Calculated properties

compound	symmetry	method	remark	result
SiTeS	Pbam, orthorhombic	HSE06	-	magnetic moment 0.00 μB/formula unit
MnGeO4	I41md	r2SCAN+rVV10	-	total spin moment per formula unit 0.00 μB
Ag2SiO5	P1, triclinic	r2SCAN	the magnetic order is undecided	total spin moment 0.25 μB per formula unit
CoAs2O6	P-31m	WC	other calculations of this phase find no net moment	magnetic moment 3.00 μB/formula unit
SrLaPt	Pmmn	r2SCAN	-	magnetic moment 0.00 μB per formula unit
Ni2LuSi2	I4/mmm, tetragonal	r2SCAN	-	magnetic moment 0.00 μB per formula unit
In2MgTe4	I-4, tetragonal	r2SCANh	-	magnetic moment 0.00 μB/formula unit
K2SnSe3	P21/c	r2SCAN+rVV10	-	total magnetic moment 0.00 μB per formula unit
NiCo3Ir	Cm, monoclinic	PBEsol	another spin order may be lower	magnetic moment 5.81 μB per formula unit
AmP	R-3m, rhombohedral	PBEsol	not the ground state	net moment 0.00 μB/formula unit
BaLu2MnF10	I4/mmm	r2SCAN	another spin order may be lower	net magnetic moment 5.00 μB per formula unit
PtSe2	R-3m, rhombohedral	HSE06+D3	-	total magnetization 0.00 μB per formula unit
tetragonal DyOCl	-	r2SCAN	other calculations of this phase find no net moment	total spin moment per formula unit 5.00 μB
Al4Ir5Si2	P-3m1, trigonal	r2SCAN	-	magnetic moment 0.00 μB per formula unit
TiMnS2Br2	Pmm2, orthorhombic	LDA	another spin order may be lower	total magnetic moment per formula unit 4.23 μB
USrTlBr6	P-31c, trigonal	r2SCAN+U	-	net magnetic moment 3.00 μB/formula unit
In3TlI4	Pm, monoclinic	r2SCAN+rVV10	-	total magnetic moment per formula unit 0.00 μB
Fe7Ba6O16Cl	I-42d, tetragonal	r2SCAN+U+rVV10	-	net magnetic moment 5.00 μB/formula unit
Pd4MnSc5	P4/mmm, tetragonal	r2SCAN	another spin order may be lower	magnetic moment 3.24 μB per formula unit
BaTeO4	C2/c, monoclinic	r2SCAN	-	net moment per formula unit 0.00 μB
CoFe3B4	C2221, orthorhombic	LDA	another spin order may be lower	M_tot per f.u. 4.32 μ_B
γ′-Ni4N	-	LDA	-	magnetic moment 1.22 μB/formula unit
FeSnAl	I4mm	r2SCAN	other calculations of this phase find no net moment	total magnetization 1.00 μB per formula unit
Os2La2I	P63/mmc, hexagonal	r2SCAN+rVV10	-	magnetic moment per formula unit 0.16 μB
BeMoO4	P-1	r2SCAN+rVV10	-	total spin moment per formula unit 0.00 μB
CuBa2TeO6	I4/mmm, tetragonal	r2SCAN+U	-	magnetic moment 0.00 μB per formula unit
NpN	Fm-3m, cubic	PBEsol	another spin order may be lower	magnetic moment 2.80 μB per formula unit
β-GaNaO2	-	r2SCAN+rVV10	-	magnetic moment 0.00 μB/formula unit
CuFeAg2As2O8	P-4, tetragonal	OFR2	another spin order may be lower	magnetic moment 5.00 μB per formula unit
AuMo2GeC	P3m1, trigonal	PBE	-	magnetic moment 0.00 μB per formula unit
Al2BaGeSe6	P1, triclinic	HSEsol	-	net magnetic moment 0.00 μB per formula unit
AgYTe2	Fd-3m, cubic	r2SCAN	-	total spin moment per formula unit 0.00 μB